HSE06 predicts that YI$_3$ (space group R$\bar{3}$) has a calculated direct gap E$_g$^dir of 3.92 eV.